Computed values

MgCu2-type SrAl2 in Fd-3m; r2SCAN meta-GGA; mean Sr Bader volume 19.6 Å³; mean Al Bader volume 25.4 Å³